We ran r2SCAN on Zn2SeO7Te (P21) (remark: signs depend on the cell's orientation) and found that its second-harmonic coefficient (d23) is -1.34 pm/V, its second-harmonic coefficient (d22) is -0.80 pm/V, its second-harmonic coefficient (d14) is -0.31 pm/V and its second-harmonic coefficient (d16) is 0.27 pm/V.
We ran r2SCAN on BiAlTeO6 (P312) (remark: signs depend on the cell's orientation) and found that its second-harmonic coefficient (d22) is -3.34 pm/V.
We ran r2SCAN on AsPS3 (Ima2) (remark: signs depend on the cell's orientation) and found that its second-harmonic coefficient (d33) is -29.3 pm/V, its second-harmonic coefficient (d32) is 2.93 pm/V and its second-harmonic coefficient (d31) is 2.40 pm/V.
When CdSiAsP (I212121) is calculated with r2SCAN (remark: signs depend on the cell's orientation), the second-harmonic coefficient (d14) is -97.2 pm/V.